Simulation summary

| formula | symmetry | theory | result |
|---|---|---|---|
| Nb2AuB2 | Cmmm | r2SCAN | volume of the unit cell 127.2 Å³; number of atoms in the cell 10 |
| Pt8Pb | I4/mmm | r2SCAN | cell volume (18 atoms) 288.9 Å³ |
| InTe | Fmm2 | r2SCAN+D3(BJ) | unit cell volume 584.0 Å³; number of atoms in the cell 16; volume per atom 36.50 Å³ |
| Fe3In | Fm-3m | r2SCAN | cell volume (Z = 4) 224.5 Å³ |
| PdPtSn2S8 | P-1 | HSE06+D3(BJ) | unit cell volume 234.3 Å³; number of atoms in the cell 12 |
| Mn3CoPt12 | P4/mmm | r2SCAN | volume of the conventional unit cell 237.4 Å³; number of atoms in the cell 16 |
| TiZrO4 | Pmc21 | MACE-MPA-0+D3(BJ) (machine-learned potential) | volume of the conventional unit cell 221.1 Å³; number of atoms in the cell 12 |
| Ru2CuAl3 | Cmmm | HISS | unit-cell volume 155.0 Å³; number of atoms in the cell 12 |
| LiSrAs | P-6m2 | PET-OMat-S (machine-learned potential) | unit cell volume (3 atoms) 73.35 Å³; volume per atom 24.45 Å³ |
| HoCd3Pb | Cmmm | r2SCAN | volume of the conventional unit cell 476.6 Å³; number of formula units Z 4 |
| Eu2RhHg2Ge5 | Ibam | PBE+U | conventional cell volume (40 atoms) 911.2 Å³ |
| Ba2Te7O16 | P1 | r2SCAN | volume of the conventional unit cell 457.5 Å³; number of formula units Z 1; volume per atom 18.30 Å³ |